First-principles data

MnP-type palladium monogermanide was studied in DFT (r2SCAN), where its mean formation energy of a set of vacancies equals 0.96 eV. Co1 Ni3 Si4 [Pm, no. 6] was studied in DFT (PBEsol), where its mean formation energy of a set of vacancies equals 1.81 eV. Al5 Cu2 Th1 [Immm, no. 71] was studied in DFT (r2SCAN), where its mean formation energy of a set of vacancies equals 0.68 eV.